Computed values

## hexagonal AuCoO2 (space group P63/mmc)
r2SCAN meta-GGA results
unit-cell volume (8 atoms): 87.59 Å³

## Ga3AlN4 (space group P-43m)
MACE-MPA-0 (machine-learned potential) results
unit-cell volume: 91.38 Å³
number of formula units Z: 1
volume per atom: 11.42 Å³

## tetragonal In4Te2SeS (space group I-4m2)
DFT (PBEsol) results
unit-cell volume (16 atoms): 421.6 Å³

## hexagonal TiMoRu6 (space group P-6m2)
MACE-MPA-0 (machine-learned potential) results
unit-cell volume (Z = 1): 114.9 Å³
volume per atom: 14.36 Å³

## cubic Fe5O8 (space group P4332)
r2SCAN+U results
unit-cell volume (52 atoms): 578.8 Å³

## cubic LiCl (space group F-43m)
DFT-LDA results
unit-cell volume (Z = 4): 152.8 Å³

## tetragonal La3O4Cl (space group P4/mmm)
r2SCAN meta-GGA results
unit-cell volume (Z = 1): 156.0 Å³
volume per atom: 19.50 Å³

## LaPtSiGe (space group Amm2)
DFT (PBEsol) results
unit-cell volume (Z = 4): 318.8 Å³

## tetragonal CrCoPd2 (space group P4/mmm)
r2SCAN meta-GGA results
remark: doubtful
unit-cell volume (4 atoms): 56.18 Å³
volume per atom: 14.05 Å³

## tetragonal Pr2NdSi2 (space group P4/mbm)
r2SCAN meta-GGA results
unit-cell volume: 269.6 Å³
number of atoms in the cell: 10

## CaB2C2 (space group Pnnm)
DFT (PBEsol) results
unit-cell volume: 108.5 Å³
number of atoms in the cell: 10

## rhombohedral LaAlO3
DFT (PBE) results
unit-cell volume (hexagonal axes, 30 atoms): 335.7 Å³